## amorphous Zr0.7La0.3O1.85/GaN interface
r²SCAN results
remark: a learned potential made the glass
insulator density: 5.411 g/cm³
insulator's optical permittivity: 4.270

## hafnium nickel germanide (HfNiGe) (Pnma)
r²SCAN results
reflectance (450 nm): 47 %
reflectance (550 nm): 49 %
reflectance (633 nm): 52 %
reflectance (650 nm): 53 %

## Sc10Sb3Te3 (P-62m)
HSE06 results
density of states within about 0.4 eV of the Fermi level: 0.583 states/eV per atom

## CaCoGa6 intermetallic (P4/mmm)
r²SCAN results
states at the Fermi level per eV per atom of its element (Ca 3d): 0.24
states at the Fermi level per eV per atom of its element (Co 3d): 0.78
states at the Fermi level per eV per atom of its element (Ga 4s): 0.031
states at the Fermi level per eV per atom of its element (Ga 4p): 0.24

## BrClGe (C2/m), P = 6 GPa
GLLB-SC results
mean electron mass: 0.47 m_e

## CaMn(PO4)2 (P-3)
r2SCAN+U results
Curie Weiss temperature: 7.1 K

## cerium actinium nitride (Ce5AcN6) (C2/m)
r²SCAN results
field gradient Vzz (Ac): 3.47 ×10²¹ V/m²
field gradient's asymmetry (Ac): 0.79

## AgTiF6 (P-1)
r²SCAN results
energy above hull: 0.0 meV/atom
cohesive energy: 4.37 eV/atom
density: 4.04 g/cm³